First-principles data

When Cr2GaC (chromium gallium carbide) in R-3m, No. 166 (double counting: fixed, bands: r2scan, kelvin: 600) is calculated with r²SCAN+DMFT at 600 K with a fixed double counting, the magnetic-ion share of the DMFT DOS at the gap edge where that share is smaller (0 if gapless or if a wide band sets the gap) is 0.00 %. We ran r²SCAN+DMFT at 600 K on Ru2Sr4O9 in P321, No. 150 and found that its magnetic-ion share of the DMFT DOS at the gap edge where that share is smaller (0 if gapless or if a wide band sets the gap) is 49 %. When La2Fe2GaGe3 in P1 (double counting: fixed, bands: r2scan, kelvin: 600) is calculated with r²SCAN+DMFT at 600 K with a fixed double counting, the magnetic-ion share of the DMFT DOS at the gap edge where that share is smaller (0 if gapless or if a wide band sets the gap) is 0.00 %. We ran PBEsol+DMFT at 600 K with a fixed double counting on Ti3Mn2In in P4/mmm and found that its magnetic-ion share of the DMFT DOS at the gap edge where that share is smaller (0 if gapless or if a wide band sets the gap) is 0.00 %. When Nb2HfC3 in P-3m1, No. 164 is calculated with PBEsol+DMFT at 600 K with a fixed double counting, the magnetic-ion share of the DMFT DOS at the gap edge where that share is smaller (0 if gapless or if a wide band sets the gap) is 0.00 %. When BaCo2N2 in P-3m1 (double counting: fixed, bands: pbesol, kelvin: 600) is calculated with PBEsol+DMFT at 600 K with a fixed double counting, the magnetic-ion share of the DMFT DOS at the gap edge where that share is smaller (0 if gapless or if a wide band sets the gap) is 0.00 %. When NiMgSi2O6 in P21/c, No. 14 (double counting: following, bands: pbesol, kelvin: 600) is calculated with PBEsol+DMFT at 600 K, the magnetic-ion share of the DMFT DOS at the gap edge where that share is smaller (0 if gapless or if a wide band sets the gap) is 0.00 %. When CrCo7Ga16 in P4/mmm (double counting: fixed, bands: pbesol, kelvin: 600) is calculated with PBEsol+DMFT at 600 K with a fixed double counting, the magnetic-ion share of the DMFT DOS at the gap edge where that share is smaller (0 if gapless or if a wide band sets the gap) is 0.00 %. We ran PBEsol+DMFT at 600 K with a fixed double counting on Al16Pd7Zr6 in Fm-3m, No. 225 and found that its magnetic-ion share of the DMFT DOS at the gap edge where that share is smaller (0 if gapless or if a wide band sets the gap) is 0.00 %. When ZnPd5CoS2 in I-4m2, No. 119 (double counting: fixed, bands: pbesol, kelvin: 600) is calculated with PBEsol+DMFT at 600 K with a fixed double counting, the magnetic-ion share of the DMFT DOS at the gap edge where that share is smaller (0 if gapless or if a wide band sets the gap) is 0.00 %. We ran PBEsol+DMFT at 600 K with a fixed double counting on LiFe2F6 in P42nm (double counting: fixed, bands: pbesol, kelvin: 600) and found that its magnetic-ion share of the DMFT DOS at the gap edge where that share is smaller (0 if gapless or if a wide band sets the gap) is 0.00 %. When Ta2ZrC3 in Immm, No. 71 is calculated with r²SCAN+DMFT at 600 K with a fixed double counting, the magnetic-ion share of the DMFT DOS at the gap edge where that share is smaller (0 if gapless or if a wide band sets the gap) is 0.00 %.